Calculated properties

Se4 Te3 (C2/c) by r2SCAN+rVV10 -> unit cell volume (28 atoms) 809.8 Å³
In3 Ni1 Pd1 (P3̄m1) by r2SCAN+rVV10 -> unit cell volume 185.5 Å³, number of atoms in the cell 10
ordered In₀.₈Al₀.₂As₀.₂Sb₀.₈ (R3m) by r2SCAN -> unit cell volume (hexagonal axes, 30 atoms) 979.9 Å³, volume per atom 32.66 Å³
As1 F6 Na1 (R3̄) by PBEsol -> unit cell volume (hexagonal axes) 357.5 Å³, number of atoms in the cell 24
Mo (Im-3m) by PET-OMat-S (machine-learned potential) -> unit cell volume (2 atoms) 31.58 Å³, volume per atom 15.79 Å³
AgTe2I (P21/c) by r2SCAN+rVV10 -> unit cell volume 536.0 Å³, number of atoms in the cell 16
C15 LaIr₂ by HSE06 -> unit cell volume 451.0 Å³, number of formula units Z 8, volume per atom 18.79 Å³
ZnNi5O8 (P1) by r2SCAN+U -> unit cell volume 137.3 Å³, number of atoms in the cell 14
Au1 Cu1 S1 (Fddd) by r2SCAN -> unit cell volume (Z = 16) 845.3 Å³, volume per atom 17.61 Å³
InGeTe2 (Fd-3m) by r2SCAN -> unit cell volume 1815 Å³, number of formula units Z 16
In4Al4SbAs7 (R3m) by HISS+SOC -> unit cell volume (hexagonal axes) 1244 Å³, number of formula units Z 3
F3 O3 Rb3 W1 (R3) by mBEEF -> unit cell volume (hexagonal axes) 587.8 Å³, number of atoms in the cell 30